Simulation summary

Compound, Symmetry, Functional, Density of states within about 0.4 eV of the Fermi level [states/eV per atom]
tetragonal GeMgRh₄Zn₂, P4/mmm, HSE12s, 0.245